Calculated properties

With r²SCAN, we obtain for LiInSSe (I212121) a lowest optical phonon frequency at Γ (imaginary shown as negative) of 76.68 cm-1, an average ε∞ of 5.002 and a mean long-wavelength refractive index of 2.236.

With HSE, we obtain for Ti2PdNiZn2In2 (P-4m2) a lowest optical phonon frequency at Γ (imaginary shown as negative) of 27.01 cm-1.

Calculations on beta-BBO (uniaxial strain ε = -1% along [0001]) with r²SCAN yield a lowest optical phonon frequency at Γ (imaginary shown as negative) of 57.15 cm-1, an average ε∞ of 2.704, a mean long-wavelength refractive index of 1.644 and a birefringence n∥ − n⊥ relative to the optic axis of -0.117. Measurements on unstrained BaB2O4 (R3c) find a refractive index of 1.67 (single crystal). Measurements on unstrained BaB2O4 (β, R3c) find a size of the birefringence of 0.11 (single crystal, approximate).

Calculations on CsK3Te2 (P-4m2) with r²SCAN yield a lowest optical phonon frequency at Γ (imaginary shown as negative) of 44.28 cm-1, an average lattice thermal conductivity at 300 K of 0.762 W/mK, an in-plane (⊥ c) lattice thermal conductivity at 300 K of 0.860 W/mK, a lattice thermal conductivity parallel to c (300 K) of 0.566 W/mK and a directionally averaged lattice thermal conductivity at 300 K without isotope scattering of 0.764 W/mK.

Calculations on BaSrZn2In2 (P-3m1) with GGA-PBEsol yield a lowest optical phonon frequency at Γ (imaginary shown as negative) of 56.92 cm-1.

With PET-OMat-S (machine-learned potential), we obtain for PdAu5Zn4 (Cmmm) a lowest optical phonon frequency at Γ (imaginary shown as negative) of 49.76 cm-1.

Calculations on Cd5OS4 (I-4m2) with GGA-PBEsol yield a lowest optical phonon frequency at Γ (imaginary shown as negative) of 37.27 cm-1.

With optB88-vdW, we obtain for Sn2SSe (I41/amd) (on the lattice of Pb2SSe) a lowest optical phonon frequency at Γ (imaginary shown as negative) of -97.54 cm-1.

Calculations on ZnGa2SeSTe2 (P1) ((100) in-plane biaxial strain of -2%) with r²SCAN yield a lowest optical phonon frequency at Γ (imaginary shown as negative) of 70.22 cm-1, an average ε∞ of 7.724 and a mean long-wavelength refractive index of 2.779.

With GGA-PBEsol, we obtain for MgCd2S3 (P-3m1) a lowest optical phonon frequency at Γ (imaginary shown as negative) of 78.79 cm-1, an average lattice thermal conductivity at 300 K of 2.138 W/mK, an in-plane (⊥ c) lattice thermal conductivity at 300 K of 2.199 W/mK, a lattice thermal conductivity parallel to c (300 K) of 2.017 W/mK and a directionally averaged lattice thermal conductivity at 300 K without isotope scattering of 2.146 W/mK.

Calculations on Pb3SnSeTe3 (P4/mmm) (+1% biaxial strain in the (001) plane) with LDA yield a lowest optical phonon frequency at Γ (imaginary shown as negative) of -34.63 cm-1.

With PBEsol+D3(BJ), we obtain for antifluorite lithium oxide (uniaxial strain ε = +4.5% along [001]) a lowest optical phonon frequency at Γ (imaginary shown as negative) of 452.0 cm-1.

With r²SCAN, we obtain for TaMn4Ru (F-43m) a lowest optical phonon frequency at Γ (imaginary shown as negative) of 105.2 cm-1.

With GGA-PBEsol, we obtain for Co2AgAl (P3m1) (uniaxial strain ε = -1% along [1-100]) a lowest optical phonon frequency at Γ (imaginary shown as negative) of 71.22 cm-1.

Calculations on HfZr2O (Cmmm) with MACE-MPA-0 (machine-learned potential) yield a lowest optical phonon frequency at Γ (imaginary shown as negative) of 95.59 cm-1.

Calculations on LiThNSe (R-3m) (sheared by +4.5% between the [11-20] and [1-100] axes) with PBE0-1/3 yield a lowest optical phonon frequency at Γ (imaginary shown as negative) of 85.03 cm-1.

With PET-OMat-S (machine-learned potential), we obtain for BaPt4In (F-43m) a lowest optical phonon frequency at Γ (imaginary shown as negative) of 56.79 cm-1.

Calculations on K3BiSe4 (Cmmm) with HSEsol yield a lowest optical phonon frequency at Γ (imaginary shown as negative) of 30.92 cm-1.

Calculations on Sn4PbTe5 (I4) with GGA-PBEsol yield a lowest optical phonon frequency at Γ (imaginary shown as negative) of 32.25 cm-1.

With r²SCAN, we obtain for Cu3Au-type Pt3In (uniaxial strain ε = +3.6% along [001]) a lowest optical phonon frequency at Γ (imaginary shown as negative) of 89.02 cm-1.

Calculations on L21 Fe2GaV ((001) in-plane biaxial strain of -0.75%) with HSE yield a lowest optical phonon frequency at Γ (imaginary shown as negative) of 227.8 cm-1.

Calculations on RuPt2 (P-3m1) with r²SCAN yield a lowest optical phonon frequency at Γ (imaginary shown as negative) of 75.87 cm-1.

Calculations on Mn6SiGe2 (P-62m) with MACE-MPA-0 (machine-learned potential) (remark: doubtful: it relaxed to a cell whose proportions differ from the given one's by over 8%) yield a lowest optical phonon frequency at Γ (imaginary shown as negative) of 112.5 cm-1.

Calculations on Sc2GaN3 (C2/m) with r²SCAN yield a lowest optical phonon frequency at Γ (imaginary shown as negative) of -41.68 cm-1.

With GGA-PBEsol, we obtain for SrMoF6 (I4/m) (uniaxial ε_[110] = +2%, ε⊥ = 0) a lowest optical phonon frequency at Γ (imaginary shown as negative) of 29.36 cm-1.

With PET-MAD-S 1.6 (machine-learned potential), we obtain for LuCuGe (P63mc) a lowest optical phonon frequency at Γ (imaginary shown as negative) of 84.08 cm-1.

With PET-OMat-S (machine-learned potential), we obtain for Sr5MgS6 (C2/m) (uniaxial ε_[010] = +2.4%, ε⊥ = 0) a lowest optical phonon frequency at Γ (imaginary shown as negative) of 39.76 cm-1.

Calculations on Y3B (R-3m) with PET-OMat-S (machine-learned potential) yield a lowest optical phonon frequency at Γ (imaginary shown as negative) of 38.63 cm-1.

Calculations on rock-salt magnesium selenide (Fm-3m) (uniaxial strain ε = +1.2% along [001]) with r²SCAN yield a lowest optical phonon frequency at Γ (imaginary shown as negative) of 157.2 cm-1, an average ε∞ of 5.759, a mean long-wavelength refractive index of 2.400 and a birefringence n∥ − n⊥ relative to the optic axis of 0.008. As measured, unstrained MgSe (halite type, Fm-3m) has a refractive index of 2.48 (at 589 nm). As measured, unstrained MgSe (rock-salt, Fm-3m) has an electronic permittivity of 5.95.

Calculations on Nb3Pd2 (I4/mmm) (-3% biaxial strain in the (001) plane) with GGA-PBEsol yield a lowest optical phonon frequency at Γ (imaginary shown as negative) of 87.04 cm-1.

With r²SCAN, we obtain for Ruddlesden-Popper Ba2ZrO4 (I4/mmm) (at 6 GPa) a lowest optical phonon frequency at Γ (imaginary shown as negative) of 94.90 cm-1, an average ε∞ of 4.199, a mean long-wavelength refractive index of 2.049 and a birefringence n∥ − n⊥ relative to the optic axis of 0.040.

With GGA-PBEsol, we obtain for Ti3TaC2As2 (P3m1) a lowest optical phonon frequency at Γ (imaginary shown as negative) of 110.6 cm-1, a phonon-limited in-plane resistivity ρab at 300 K of 58.82 μΩ·cm, a c-axis electron-phonon resistivity at 300 K of 45.35 μΩ·cm, an electron-phonon coupling strength λ of 0.599 and an electron mean free path at 300 K of 3.402 nm.